crystal, symmetry, system, functional, remark, result, observed
CN2TaTi2, No. 139, -, DFT (r2SCAN), -, crystal density 8.68 g/cc; energy relative to competing phases 41 meV per atom; cohesive energy per atom 7.24 eV atom⁻¹; N(EF) 0.34 per eV per atom, -
amorphous Ge34Se46Te20, -, -, r2SCAN+rVV10, a learned potential made the glass, volumetric mass density 4.60 g/cc, -
cobalt digermanide, No. 64, -, DFT (r2SCAN), -, crystal density 8.00 g/cc; energy relative to competing phases 60 meV per atom; cohesive energy per atom 4.17 eV atom⁻¹; N(EF) 0.33 per eV per atom, CoGe2 (face-centered orthorhombic): density = 7.5 g/cm³
Bi3InS6, No. 11, -, r2SCAN+rVV10, -, crystal density 6.33 g/cc; energy relative to competing phases 45 meV per atom; cohesive energy per atom 3.35 eV atom⁻¹, -
Cu7GaAl6O14, C2/m, -, DFT (r2SCAN), -, crystal density 5.32 g/cc; energy relative to competing phases 3 meV per atom; cohesive energy per atom 5.44 eV atom⁻¹, -
Ce2Co12P7, No. 174, -, DFT (r2SCAN), -, crystal density 7.88 g/cc; energy relative to competing phases 2 meV per atom; cohesive energy per atom 4.91 eV atom⁻¹; N(EF) 0.43 per eV per atom, -
GaNbTi2, No. 225, -, DFT (r2SCAN), -, crystal density 6.573 g/cc; average nearest-neighbour interatomic distance 2.768 Å; cell length a 6.391 Å; average distance from the Ga site to its 8 nearest neighbors 2.768 Å, -
NbRu2Ta, No. 74, -, DFT (r2SCAN), -, crystal density 12.54 g/cc; average nearest-neighbour interatomic distance 2.703 Å; cell length a 6.067 Å; unit-cell edge length b 6.774 Å; c-axis lattice parameter 6.132 Å; average distance from Ta to its 14 nearest neighbors 2.926 Å, -
Li2Pd5Th, No. 139, -, DFT (r2SCAN), -, crystal density 10.25 g/cc; energy relative to competing phases -10 meV per atom; cohesive energy per atom 4.38 eV atom⁻¹; N(EF) 0.25 per eV per atom, -
CeNi4Zn, No. 187, -, DFT (r2SCAN), -, crystal density 8.72 g/cc; energy relative to competing phases 54 meV per atom; cohesive energy per atom 4.31 eV atom⁻¹; N(EF) 0.93 per eV per atom, -
LaMoN3, No. 62, no spin, DFT (r2SCAN), -, crystal density 7.01 g/cc; cohesive energy per atom 5.69 eV atom⁻¹, -
a-Ta0.59Ge0.41O2.295, -, -, r2SCAN+rVV10, a learned potential made the glass, mass per unit volume 6.013 g/cc; Young's modulus E 71.036 GPa; mean cationic coordination number ⟨CN⟩ 5.038; mean bond distance 1.884 Å; formation energy per atom -2.524 eV atom⁻¹, -
Zr0.625Cr0.375O2, No. 14, random solid solution, DFT (r2SCAN), -, crystal density 5.58 g/cc, -
C5HfMo4, No. 166, -, DFT (r2SCAN), -, crystal density 9.78 g/cc; energy relative to competing phases 105 meV per atom; cohesive energy per atom 6.94 eV atom⁻¹; N(EF) 0.31 per eV per atom, -
zirconium triselenide, No. 63, -, r2SCAN+rVV10, elastically unstable, crystal density 5.57 g/cc, -
Li2CuSn, F-43m, -, DFT (r2SCAN), -, crystal density 5.32 g/cc; energy relative to competing phases -11 meV per atom; cohesive energy per atom 2.91 eV atom⁻¹; N(EF) 0.25 per eV per atom, -
anatase titanium dioxide, No. 141, -, DFT (r2SCAN), -, crystal density 3.88 g/cc; energy relative to competing phases -152 meV per atom; cohesive energy per atom 6.77 eV atom⁻¹, "density = 3.9 g/cm³ (anatase, specific gravity), cohesive energy = 6.5625 eV per atom (anatase, 0 K)"
CuGa2ZnZr4, No. 166, -, DFT (r2SCAN), -, crystal density 7.184 g/cc; average nearest-neighbour interatomic distance 2.854 Å; cell length a 4.694 Å; c-axis lattice parameter 23.02 Å; first-shell ⟨d⟩ at the Zr site 2.995 Å, -
Fe2IrRhZr4, No. 123, -, DFT-PBEsol, -, crystal density 9.686 g/cc; average nearest-neighbour interatomic distance 2.779 Å; cell length a 4.541 Å; c-axis lattice parameter 6.414 Å; average distance from the Zr site to its 8 nearest neighbors 2.780 Å, -
a-Ga0.15Ge0.37Sb0.06S0.42, -, -, a learned potential, -, density (d) 3.970 g/cc; number density 41.152 atoms/nm³; mean coordination number 3.255, -
BaTe2Tl2, No. 164, -, r2SCAN+rVV10, -, crystal density 6.64 g/cc; energy relative to competing phases 50 meV per atom; cohesive energy per atom 3.39 eV atom⁻¹, -
Ruddlesden-Popper strontium orthotitanate, -, -, DFT (r2SCAN), -, crystal density 5.01 g/cc; energy relative to competing phases -11 meV per atom; cohesive energy per atom 6.14 eV atom⁻¹, density = 4.7 g/cm³
Ce2S3Th, No. 164, -, DFT (r2SCAN), -, crystal density 7.02 g/cc; energy relative to competing phases 7 meV per atom; cohesive energy per atom 6.03 eV atom⁻¹; N(EF) 0.69 per eV per atom, -
Al2HgS2, No. 166, -, vdW-DF3-opt2, -, crystal density 4.38 g/cc; energy relative to competing phases 51 meV per atom, -
CeO4Th, No. 141, -, DFT (r2SCAN), -, crystal density 8.60 g/cc; energy relative to competing phases 8 meV per atom; cohesive energy per atom 7.49 eV atom⁻¹, -
ScCr2Nb3N6, P63/mcm, -, DFT (r2SCAN), -, crystal density 6.98 g/cc; energy relative to competing phases 12 meV per atom; cohesive energy per atom 6.27 eV atom⁻¹; N(EF) 0.03 per eV per atom, -
amorphous Si23Ge11Te66, -, -, r2SCAN+rVV10, a learned potential made the glass, mass per unit volume 4.646 g/cc; Young's modulus E 17.713 GPa; mean coordination number 2.683; mean bond distance 2.569 Å; formation energy per atom 0.033 eV atom⁻¹, -
Yb5Mn2O12, C2/m, -, r2SCAN+U, -, crystal density 8.52 g/cc, -
CoMn2Sn3, No. 65, -, DFT (r2SCAN), -, crystal density 7.48 g/cc; energy relative to competing phases 79 meV per atom; cohesive energy per atom 3.50 eV atom⁻¹; N(EF) 0.58 per eV per atom, -
a-Hf0.35Al0.31Si0.26Zr0.08O1.845, -, -, r2SCAN+rVV10, a learned potential made the glass, volumetric mass density 5.41 g/cc, -
FeO6Sr2Y, No. 225, -, hybrid DFT (HSE06), not the ground state, crystal density 5.368 g/cc; average nearest-neighbour interatomic distance 2.069 Å; cell length a 8.014 Å; average distance from the Y site to its 6 nearest neighbors 2.173 Å, -
elpasolite Cs2NaYBr6, Fm-3m, -, r2SCAN+rVV10, -, crystal density 4.04 g/cc; energy relative to competing phases -11 meV per atom; cohesive energy per atom 3.70 eV atom⁻¹, Cs2NaYBr6 (Fm-3m): density = 3.9 g/cm³ (Ce-doped)